First-principles data

VClBr3 in #31 by SCAN+rVV10 (remark: another spin order may be lower) → magnetic moment 1.0 μB/formula unit